Calculations on NaAsTe₂ [R3̄m] with PET-OMat-S (machine-learned potential) yield a lowest zone-center optical phonon frequency (negative if imaginary) of 73.98 cm⁻¹.
Calculations on TiFe₄In [F4̄3m] (+2.4% biaxial strain in the (111) plane) with PBEsol+DMFT yield a max. long-lived d moment (PM state) of 1.228 μ_B, a maximum short-time (τ = 0) d-shell moment of 2.097 μ_B and a quasiparticle mass enhancement of 2.725.
With r2SCAN+rVV10, we obtain for a-Se₀.₇₆In₀.₁₄Sb₀.₁ a mass density ρ_m of 5.006 g/cm^3, an average bond length d_avg of 2.598 angstrom and a formation energy per atom of -0.196 eV per atom.
With r2SCAN+rVV10 with HSE06 band edges, we obtain for Be (0001) (P6₃/mmc) on GaAs (111)A (F4̄3m), coincidence cell 3 (remark: this method failed a lab check: a barrier's change between two metals on one substrate) an electron injection barrier of 0.891 eV and a hole injection barrier of 0.415 eV. In the lab, Be on GaAs shows a Schottky barrier for electrons of 0.81 eV (300 K, vacuum cleaved, photoresponse).
Calculations on NiSnSb₂S₆ [P3̄1m] with r2SCAN+rVV10 yield a mass per unit volume of 4.62 g/cm^3, a formation energy ΔE_cp relative to the most competing phases of 139 meV/atom, an energy of cohesion of 3.52 eV per atom and a density of states at the Fermi level of 0.02 per eV per atom.
With HSE06, we obtain for Cd on In's site next to Cd on In's site in zinc-blende InP [F-43m] (remark: shallow levels aren't counted) a minimum stable charge of -2 e.
Calculations on holes in AgCNH₂S₂ [I4̄2d] with HSE06 + SOC yield a Seebeck coefficient (1e+18 cm⁻³ doping, 300 K) of 710 μV/K, a Seebeck coefficient (1e+19 cm⁻³ doping, 300 K) of 512 μV/K, a Seebeck coefficient (1e+20 cm⁻³ doping, 300 K) of 317 μV/K and a Seebeck coefficient (1e+21 cm⁻³ doping, 300 K) of 136 μV/K.
Calculations on Mn3Bi2Se2 [C2/m] with r2SCAN yield an average Mn Bader charge of 0.79 e, an average Bi Bader charge of -0.33 e and an average Se Bader charge of -0.86 e.
With r2SCAN, we obtain for the (100) surface of BaCrS2 [P4/nmm] (4.5 Å film) (remark: doubtful: it includes the strain energy of another functional's geometry) a surface energy γ of 0.6 J m-2.
Calculations on LaNbS₄ [I4₁/a] with TM (remark: doubtful) yield an effective mass of electrons of 1.90 m_e.
With r2SCAN with HSE06 band edges, we obtain for a F-on-S substitution (F_S) in Cu₂InAlS₄ [I4̄2m] a zero-phonon line energy E_ZPL for capture of a hole by the defect with charge 0 of 1.17 eV.
With r2SCAN, we obtain for ordered Cd₀.₂₅Zn₀.₇₅O [R3m] (at 3 GPa) a lowest zone-center optical phonon frequency (negative if imaginary) of 36.21 cm⁻¹.
With MACE-MPA-0 (machine-learned potential), we obtain for YCuNiGe₂ [I4̄m2] an elastic tensor component C44 of 55.04 GPa, a Poisson's ratio ν_H in the Hill approximation of 0.305, a polycrystalline longitudinal elastic wave velocity v_l of 4.919 km/s, an isotropic aggregate V_S of 2.606 km/s and an elastic-constant Debye temperature T_D of 339.6 K.
Calculations on LiSb3O4Br2 [Amm2] (+1% biaxial strain in the (100) plane) with PBEsol yield a hole eff. mass (directional harmonic avg.) of 0.850 m_e, a ΔE vs. the undeformed cell of 1.339 meV/atom and a half-trace of the in-plane stress tensor (compression negative) of 1.216 GPa.
With HSE06+D3, we obtain for antifluorite Rb2S [Fm-3m] a calculated band gap of 3.1 eV.
With HSE06, we obtain for K3Sr(PO4)2 [C2/m] a largest unsigned sphere-projected magnetic moment among oxygen sites of 0.34 μ_B.
With r2SCAN+rVV10, we obtain for TaVW₂S₈ [Pmm2] a net magnetic moment μ of 0.0 μ_B/atom.
Calculations on Ag₂(HF)₂(HF₂)F₂ [C2/c] with r2SCAN yield a 4d orbital population per Ag atom (occupied states) of 9.6, a silver 4d band centre (filled states only, valence band top at zero) of -1.72 eV, a 1s orbital population per H atom (occupied states) of 0.3, a hydrogen 1s band centre (filled states only, valence band top at zero) of -7.73 eV, a 2p orbital population per F atom (occupied states) of 5.6 and a fluorine 2p band centre (filled states only, valence band top at zero) of -4.08 eV.
With r2SCAN+U, we obtain for ZnNi₃FeRuO₈ [R3m] a mass per unit volume of 5.92 g/cm^3 and a formation energy ΔE_cp relative to the most competing phases of -1 meV/atom.
Calculations on matlockite-type SrClF with r2SCAN yield a per-axis rms displacement of Sr atoms from equilibrium at 298 K of 0.092 angstrom, a per-axis rms displacement of Cl atoms from equilibrium at 298 K of 0.111 angstrom and a per-axis rms displacement of F atoms from equilibrium at 298 K of 0.102 angstrom.
With r2SCAN, we obtain for Ca2HgOsO6 [R3] an average Ca Bader charge of 1.61 e, an average Hg Bader charge of 0.90 e, an average Os Bader charge of 2.55 e and an average O Bader charge of -1.11 e.
Calculations on the (111) surface of Mg2C [Fm-3m] (12.5 Å film) with WC (remark: doubtful: it includes the strain energy of another functional's geometry) yield a surface energy γ of 0.9 J m-2.
With r2SCAN with HSE06 band edges, we obtain for a Sn vacancy defect (v_Sn) in chalcopyrite ZnSnP₂ [I4̄2d] (remark: further charges may be stable) a ZPL position for electron capture by a center of charge +1 of 1.40 eV, a Franck–Condon relaxation energy on electron trapping by the +1 charge state of 0.37 eV, an average vibrational quantum for electron capture by a centre of charge +1 of 22 meV, a Huang–Rhys factor (lower bound) for electron capture in the +1 charge state of 17.2, a classical activation energy for non-radiative electron capture by a centre of charge +1 of 0.71 eV and a photoluminescence peak energy for radiative recombination of a conduction-band electron with the defect in charge state +1 of 1.02 eV.
Calculations on Cu₁₁Mg₄O₁₅ [Pm] with r2SCAN yield a bulk modulus B of 109 GPa.
Calculations on Y₂Pd₄Ga₃Al [P4̄m2] with r2SCAN yield an Y-4d N(E_F) per eV per Y atom of 0.90, a Pd-4d N(E_F) per eV per Pd atom of 0.26, a Ga-4s N(E_F) per eV per Ga atom of 0.035, a Ga-4p N(E_F) per eV per Ga atom of 0.60 and an Al-3p N(E_F) per eV per Al atom of 0.70.
With HISS, we obtain for CaZr2Co2 [I4/mmm] a lowest zone-center optical phonon frequency (negative if imaginary) of 120.0 cm⁻¹.
With r2SCAN, we obtain for Ag₂AlF₅ [Immm] an electron effective mass along [100] of 0.52 m_e, an electron effective mass m_e* along the b direction of 0.53 m_e and an electron effective mass m_e* along the c direction of 0.74 m_e.
With HSE06, we obtain for the (001) surface of BiAlS3 [P21/c] (ending in S over Al, from the bulk band edges) a CBM depth below vacuum of 3.6 eV.
Calculations on BaMgTe₂ [P4/mmm] with SCAN (remark: doubtful: the gap is so narrow that the bands may be inverted) yield a hole eff. mass (directional harmonic avg.) of 0.255 m_e.
Calculations on Ag7CoF12 [P-1] with r2SCAN+U yield a Curie temperature T_C of 23 K, a magnetic transition temperature (MFA) of 106 K, a θ_CW of -70 K and a magnon energy bandwidth of 40 meV.
Calculations on Y₃NiPt₂Pb₃ [P6̄2m] with r2SCAN yield an enthalpy of formation of -0.9 eV per atom.
With r2SCAN, we obtain for RuIrGa₂ [Fm3̄m] a lightness (L*) of 69, a CIELAB red-green coordinate a* of -2, a yellowness (b*) of -6 and a C* (CIELAB color) of 6.